Computed values

K2PdBr4 (P4/mmm) / DFT-LDA / cell volume (Z = 1) 211.6 Å³